compound & symmetry & theory & calculated minimum direct band gap [eV] & density [g/cm^3] & formation energy ΔE$_{cp}$ relative to the most competing phases [meV per atom] \\
\hline
orthorhombic LaI$_{2}$Br & Cmc2$_{1}$ & HSE06+D3 & 2.97 & 5.71 & 20 \\